Ba2HfO4 (I4/mmm), N on O's site, site 4c at 0 0.5 0 | HSE06 | acceptor ionization energy (−1/0) 1.89 eV | acceptor level (−1/0) below Ec 2.97 eV
CsTmZnTe3 (Cmcm), cesium-on-thulium antisite | HSE06 (remark: further charges may be stable; 4f levels left out) | double acceptor level (−2/−1) above Ev 0.55 eV | double acceptor level (−2/−1) below Ec 1.54 eV
glassy Si3N4, iron substituting for silicon, site-averaged | HSE06 (remark: this method failed its lab check in oxides; a learned potential made the glass) | double acceptor level (−2/−1) above Ev 2.55 eV | double acceptor level (−2/−1) below Ec 1.66 eV
Cu2InAlSe4 (I-4), Se vacancy | HSE06 | transition level (0/+2) above Ev 0.24 eV | transition level (0/+2) below Ec 1.22 eV
MgCdSe2 (R3m), Co on Mg's site | r2SCAN+rVV10 with HSE06 band edges | donor level (0/+1) above Ev 0.04 eV | donor ionization energy (0/+1) 2.27 eV
cristobalite-type BAsO4 (I-4), Mo on As's site | DD-RSH-CAM | donor level (0/+1) above Ev 4.92 eV | donor ionization energy (0/+1) 4.62 eV
zircon-type BiVO4, lead substituting for bismuth | r2SCAN with HSE06 band edges | transition level (−1/+1) above Ev 1.00 eV | transition level (−1/+1) below Ec 2.74 eV
BaGa2Si2O8 (C2/c), K on Ba's site | HSE06 (remark: further charges may be stable) | acceptor ionization energy (−1/0) 0.66 eV | acceptor level (−1/0) below Ec 5.33 eV
half-Heusler TmPtSb, tellurium substituting for antimony | HSE06 (remark: 4f levels left out) | donor level (0/+1) above Ev 0.61 eV | donor ionization energy (0/+1) 0.00 eV
Bi(HSeO3)(SeO3) (Cc), Mg on Bi's site | DD-RSH-CAM (remark: further charges may be stable) | acceptor ionization energy (−1/0) 1.39 eV | acceptor level (−1/0) below Ec 4.79 eV
Ruddlesden-Popper Ba2ZrO4, nitrogen substituting for oxygen, Wyckoff 4c, x = 0, y = 0.5, z = 0 | r2SCAN with HSE06 band edges (remark: further charges may be stable) | triple donor level (+2/+3) above Ev 1.08 eV | triple donor level (+2/+3) below Ec 3.52 eV | transition level (0/+2) above Ev 1.47 eV | transition level (0/+2) below Ec 3.13 eV | acceptor ionization energy (−1/0) 1.87 eV | acceptor level (−1/0) below Ec 2.73 eV
Ca3Ge4 (P63/m), boron substituting for germanium, crystallographic site 2d, x/a = 2/3, y/b = 1/3, z/c = 0.25 | r2SCAN with HSE06 band edges | acceptor ionization energy (−1/0) 0.02 eV | acceptor level (−1/0) below Ec 0.68 eV
zinc-blende GaP (F-43m), Cd on Ga's site next to a vacancy of Ga | HSE06 (remark: Cd_Ga–v_Ga can rearrange into a lower defect) | triple acceptor level (−3/−2) above Ev 1.36 eV | triple acceptor level (−3/−2) below Ec 0.87 eV | transition level (−4/−3) above Ev 1.69 eV | transition level (−4/−3) below Ec 0.55 eV
La2Zr2O7 (Fd-3m), cobalt substituting for zirconium | r2SCAN with HSE06 band edges (remark: further charges may be stable) | triple donor level (+2/+3) above Ev 0.87 eV | triple donor level (+2/+3) below Ec 4.73 eV | double donor level (+1/+2) above Ev 0.92 eV | double donor level (+1/+2) below Ec 4.68 eV | donor level (0/+1) above Ev 1.42 eV | donor ionization energy (0/+1) 4.19 eV
BaZn2(AsO4)2 (P21/c), lithium substituting for zinc, 4e (0.43, 0.08, 0.72) | HSE06 (remark: further charges may be stable) | acceptor ionization energy (−1/0) 1.05 eV | acceptor level (−1/0) below Ec 4.14 eV
CaSc2TiO6 (R3), calcium vacancy | HSE06 | transition level (+3/+4) above Ev 0.83 eV | transition level (+3/+4) below Ec 4.37 eV